DFT results

[DFT-r2SCAN] Sr3Hf2(CN2)7 (C2221, No. 20): magnetic moment = 0.00 μB/formula unit
[DFT-r2SCAN] MnAu4 (I4/m, No. 87): total magnetic moment per formula unit = 4.35 μB
[DFT-r2SCAN] CaY2Bi2HfO4 (Amm2, No. 38): net magnetic moment = 0.00 μB/formula unit
[DFT-PBE] RhCo2 (C2/m, No. 12): total spin moment = 4.12 μB/formula unit
[DFT-r2SCAN] Fe2GeSe4 (Pmn21, No. 31): magnetic moment = 0.00 μB per formula unit
[DFT-r2SCAN] Li7PS2 (R-3, No. 148): total spin moment per formula unit = 0.00 μB
[DFT-r2SCAN] Rb3IrO5 (Cmcm, No. 63): total spin moment = 0.00 μB/formula unit
[DFT (LDA)] Co2B (I4/mcm, No. 140): total moment μ_tot = 1.52 μB per formula unit